DFT results

| compound | symmetry | method | zero-frequency electronic refractive index | optical permittivity ε_opt | n at 589 nm | birefringence in the long-wavelength limit | optical birefringence at 589 nm | direct absorption edge (α = 1 μm⁻¹) [eV] |
|---|---|---|---|---|---|---|---|---|
| K4Pa3TaN8 | R-3m | r²SCAN shifted to the HSE06 gap with spin–orbit coupling | 2.43 | 5.92 | 2.60 | 0.446 | 0.563 | 2.72 |